Ca2Ir3AuGa4 (P-4m2) | r2SCAN | states at the Fermi level: 0.37 per eV per atom
Y2Mg2Cu15 (R-3m) | r2SCAN | states at the Fermi level: 0.52 per eV per atom
V2Pd8Ag (C2/m) | r2SCAN | states at the Fermi level: 0.76 per eV per atom
SrAg2InS4 (I-42m) | r2SCAN | states at the Fermi level: 0.26 per eV per atom